Sr3BrCl5 (C2/m, no. 12) by r2SCAN+rVV10 shifted to the HSE06 gap → refractive index n (λ → ∞) 1.63, electronic part of the relative permittivity (ε_el) 2.64, refractive index at 589 nm 1.65, long-wavelength birefringence 0.031, optical birefringence at 589 nm 0.033, Abbe's number 45
indium(III) antimonide by r2SCAN+rVV10 → first moment of the normalized phonon density of states 118 cm^-1, T_D derived from the average phonon frequency 226 K, largest gap in the phonon spectrum 0 cm^-1, energy of zero-point lattice vibrations 21.9 meV/atom, isochoric specific heat capacity (298 K) 0.204 J g⁻¹ K⁻¹; vs observed: Debye temperature = 200 K (zincblende, 0 K)